Computed values

At the r2SCAN meta-GGA level, a-HfSiO<sub>4</sub> with a crystalline Os<sub>3</sub>Rh overlayer, interfacial oxygen 2 nm⁻² (remark: a learned potential made the glass; this method failed its lab check) shows an effective work function (EWF) of 5.264 eV.
According to r2SCAN+U shifted to the HSE06 gap, rhombohedral Sr<sub>3</sub>CoInO<sub>6</sub> in R-3c has a long-wavelength refractive index of 2.00, an optical dielectric constant of 4.01, an optical constant n at 589 nm of 2.05, an optical anisotropy Δn in the long-wavelength limit of 0.102, a birefringence at a wavelength of 589 nm of 0.114 and an Abbe no. of 28.